DFT results

Crystal  Space group  System  Functional  Result  experimental value
Mo3Au5  Cmmm  at 6 GPa  PBEsol+DMFT  Sommerfeld parameter γ 28.008 mJ/(mol K²)  -
Ru₂Cu₂Co  #71  -  PBEsol+DMFT  Sommerfeld parameter γ 29.965 mJ/(mol K²)  -
ZrPdCuIn  #216  -  r²SCAN  distance to the convex hull 0.0 meV atom⁻¹; atomisation energy per atom 4.55 eV per atom; electronic density of states at the Fermi level N(EF) 0.37 per eV per atom; band-structure Sommerfeld coefficient γ_band 3.48 mJ/(mol K²); calculated density 9.12 g/cm³  -
LaPt  #63  -  r²SCAN  distance to the convex hull 0.0 meV atom⁻¹; atomisation energy per atom 6.08 eV per atom; electronic density of states at the Fermi level N(EF) 0.74 per eV per atom; band-structure Sommerfeld coefficient γ_band 3.50 mJ/(mol K²); calculated density 10.96 g/cm³; formation energy with SOC -1.235 eV per atom  Sommerfeld coefficient = 6 mJ/(mol K²), formation enthalpy = -199 kJ/mol (298 K, high temperature calorimetry)
Cs₃MgH₅  #140  -  r²SCAN  molar heat capacity at constant volume at 50 K 72.0 J/(mol K); molar heat capacity at constant volume at 100 K 98.1 J/(mol K); molar heat capacity at constant volume at 200 K 133.2 J/(mol K); molar heat capacity at constant volume at 298 K 157.5 J/(mol K); molar heat capacity at constant volume at 600 K 196.2 J/(mol K); molar heat capacity at constant volume at 1000 K 212.4 J/(mol K)  -
CrMo2CN2  P-6m2  (11-20) surface, 5.6 Å film  PBEsol+DMFT  Sommerfeld parameter γ 10.452 mJ/(mol K²)  -
La₂MgAg₂  #127  -  r²SCAN  distance to the convex hull 4 meV atom⁻¹; atomisation energy per atom 3.33 eV per atom; electronic density of states at the Fermi level N(EF) 1.01 per eV per atom; band-structure Sommerfeld coefficient γ_band 11.95 mJ/(mol K²); calculated density 6.18 g/cm³  -
Sr₂PN₃  #64  -  r²SCAN  molar heat capacity at constant volume at 50 K 19.2 J/(mol K); molar heat capacity at constant volume at 100 K 49.8 J/(mol K); molar heat capacity at constant volume at 200 K 87.0 J/(mol K); molar heat capacity at constant volume at 298 K 108.6 J/(mol K); molar heat capacity at constant volume at 600 K 135.0 J/(mol K); molar heat capacity at constant volume at 1000 K 144.0 J/(mol K)  -
Ca₉O₂F₁₄  #147  -  r²SCAN  molar heat capacity at constant volume at 50 K 72 J/(mol K); molar heat capacity at constant volume at 100 K 252 J/(mol K); molar heat capacity at constant volume at 200 K 462 J/(mol K); molar heat capacity at constant volume at 298 K 540 J/(mol K); molar heat capacity at constant volume at 600 K 600 J/(mol K); molar heat capacity at constant volume at 1000 K 615 J/(mol K)  -
Ba3Sc2F12  P4/mbm  -  r²SCAN  phonon entropy at 50 K 39 J/(mol K); phonon entropy at 100 K 131 J/(mol K); phonon entropy at 200 K 311 J/(mol K); phonon entropy at 298 K 449 J/(mol K); phonon entropy at 600 K 724 J/(mol K); phonon entropy at 1000 K 937 J/(mol K)  -
B19 MoRh  -  -  PBEsol+DMFT  Sommerfeld parameter γ 4.062 mJ/(mol K²)  -
CuMn4S8  F-43m  -  r²SCAN  distance to the convex hull 6 meV atom⁻¹; atomisation energy per atom 3.89 eV per atom; electronic density of states at the Fermi level N(EF) 0.32 per eV per atom; band-structure Sommerfeld coefficient γ_band 9.6 mJ/(mol K²); calculated density 3.85 g/cm³  -
Sc₄N₃F₂  #12  -  r²SCAN  distance to the convex hull 78 meV atom⁻¹; atomisation energy per atom 6.23 eV per atom; electronic density of states at the Fermi level N(EF) 0.21 per eV per atom; band-structure Sommerfeld coefficient γ_band 4.50 mJ/(mol K²); calculated density 3.81 g/cm³  -
Ir₂SnSb  #26  -  r²SCAN  distance to the convex hull 21 meV atom⁻¹; atomisation energy per atom 5.28 eV per atom; electronic density of states at the Fermi level N(EF) 0.23 per eV per atom; band-structure Sommerfeld coefficient γ_band 2.16 mJ/(mol K²); calculated density 13.62 g/cm³; formation energy with SOC -0.235 eV per atom  -
Rh₂Sn₃Ge  #42  keeping the Rh₂InSn₃ lattice  PBEsol+DMFT  Sommerfeld parameter γ 6.492 mJ/(mol K²)  -
Rh₂CoIn  #139  -  PBEsol+DMFT  Sommerfeld parameter γ 28.636 mJ/(mol K²)  -
La4CoTe2  I4/mmm  -  r2SCAN+rVV10  distance to the convex hull 86 meV atom⁻¹; atomisation energy per atom 4.84 eV per atom; electronic density of states at the Fermi level N(EF) 0.71 per eV per atom; band-structure Sommerfeld coefficient γ_band 11.69 mJ/(mol K²); calculated density 6.82 g/cm³; formation energy with SOC -0.988 eV per atom  -
YMgCo₂Ni₂  #44  -  r²SCAN  distance to the convex hull 29 meV atom⁻¹; atomisation energy per atom 4.29 eV per atom; electronic density of states at the Fermi level N(EF) 0.43 per eV per atom; band-structure Sommerfeld coefficient γ_band 6.06 mJ/(mol K²); calculated density 6.74 g/cm³  -
BaVO2(AsO4)  P21/c  -  r²SCAN  molar heat capacity at constant volume at 50 K 35.1 J/(mol K); molar heat capacity at constant volume at 100 K 78.3 J/(mol K); molar heat capacity at constant volume at 200 K 134.1 J/(mol K); molar heat capacity at constant volume at 298 K 164.7 J/(mol K); molar heat capacity at constant volume at 600 K 203.4 J/(mol K); molar heat capacity at constant volume at 1000 K 216.0 J/(mol K)  -
Ba₃Sr₂CaO₆  #12  -  r²SCAN  phonon entropy at 50 K 36 J/(mol K); phonon entropy at 100 K 120 J/(mol K); phonon entropy at 200 K 268 J/(mol K); phonon entropy at 298 K 372 J/(mol K); phonon entropy at 600 K 571 J/(mol K); phonon entropy at 1000 K 722 J/(mol K)  -
Tl₂Cr₂SiTe₆  #12  -  r2SCAN+rVV10  distance to the convex hull 56 meV atom⁻¹; atomisation energy per atom 3.21 eV per atom; electronic density of states at the Fermi level N(EF) 0.19 per eV per atom; band-structure Sommerfeld coefficient γ_band 4.8 mJ/(mol K²); calculated density 6.66 g/cm³; formation energy with SOC -0.278 eV per atom  -
K₄MnMo₄O₁₅  #147  -  r2SCAN+U  phonon entropy at 50 K 62 J/(mol K); phonon entropy at 100 K 190 J/(mol K); phonon entropy at 200 K 418 J/(mol K); phonon entropy at 298 K 590 J/(mol K); phonon entropy at 600 K 948 J/(mol K); phonon entropy at 1000 K 1236 J/(mol K)  -
NiPdPtZn  #119  -  r²SCAN  distance to the convex hull 41 meV atom⁻¹; atomisation energy per atom 4.31 eV per atom; electronic density of states at the Fermi level N(EF) 0.74 per eV per atom; band-structure Sommerfeld coefficient γ_band 6.96 mJ/(mol K²); calculated density 13.05 g/cm³; formation energy with SOC -0.324 eV per atom  -
Ca₂WN₃  #2  -  r²SCAN  molar heat capacity at constant volume at 50 K 22.2 J/(mol K); molar heat capacity at constant volume at 100 K 58.2 J/(mol K); molar heat capacity at constant volume at 200 K 99.0 J/(mol K); molar heat capacity at constant volume at 298 K 118.2 J/(mol K); molar heat capacity at constant volume at 600 K 139.2 J/(mol K); molar heat capacity at constant volume at 1000 K 145.8 J/(mol K)  -
Pd₈Pt  #139  -  r²SCAN  distance to the convex hull 4 meV atom⁻¹; atomisation energy per atom 4.28 eV per atom; electronic density of states at the Fermi level N(EF) 1.44 per eV per atom; band-structure Sommerfeld coefficient γ_band 30.51 mJ/(mol K²); calculated density 12.88 g/cm³; formation energy with SOC -0.011 eV per atom  -
PtS-type platinum monoxide (PtO)  -  -  r²SCAN  distance to the convex hull 106 meV atom⁻¹; atomisation energy per atom 4.66 eV per atom; electronic density of states at the Fermi level N(EF) 0.12 per eV per atom; band-structure Sommerfeld coefficient γ_band 0.58 mJ/(mol K²); calculated density 13.61 g/cm³; formation energy with SOC -0.389 eV per atom  density = 14.1 g/cm³, formation enthalpy = -71.2 kJ/mol (298 K)
Sc6Ir5Cu  Cmmm  -  r²SCAN  distance to the convex hull 4 meV atom⁻¹; atomisation energy per atom 6.30 eV per atom; electronic density of states at the Fermi level N(EF) 0.41 per eV per atom; band-structure Sommerfeld coefficient γ_band 11.6 mJ/(mol K²); calculated density 10.78 g/cm³; formation energy with SOC -0.976 eV per atom  -
BaSrGa  #107  -  r2SCAN+rVV10  distance to the convex hull 37 meV atom⁻¹; atomisation energy per atom 2.71 eV per atom; electronic density of states at the Fermi level N(EF) 0.65 per eV per atom; band-structure Sommerfeld coefficient γ_band 4.59 mJ/(mol K²); calculated density 4.12 g/cm³  -
Sr₂TiPt₄Sn₃  #115  -  r²SCAN  distance to the convex hull 81 meV atom⁻¹; atomisation energy per atom 4.92 eV per atom; electronic density of states at the Fermi level N(EF) 0.46 per eV per atom; band-structure Sommerfeld coefficient γ_band 10.8 mJ/(mol K²); calculated density 10 g/cm³; formation energy with SOC -0.822 eV per atom  -
MgMn₄GaC₂  #187  -  r²SCAN  distance to the convex hull 28 meV atom⁻¹; atomisation energy per atom 4.18 eV per atom; electronic density of states at the Fermi level N(EF) 0.30 per eV per atom; band-structure Sommerfeld coefficient γ_band 5.68 mJ/(mol K²); calculated density 5.80 g/cm³  -
Ba₃Fe₂O₆  #139  -  r2SCAN+U  phonon entropy at 50 K 22 J/(mol K); phonon entropy at 100 K 78 J/(mol K); phonon entropy at 200 K 190 J/(mol K); phonon entropy at 298 K 278 J/(mol K); phonon entropy at 600 K 453 J/(mol K); phonon entropy at 1000 K 590 J/(mol K)  -
Ca₁₂Ni₆In  #204  -  r²SCAN  distance to the convex hull 78 meV atom⁻¹; atomisation energy per atom 3.00 eV per atom; electronic density of states at the Fermi level N(EF) 0.49 per eV per atom; band-structure Sommerfeld coefficient γ_band 21.7 mJ/(mol K²); calculated density 3.07 g/cm³  -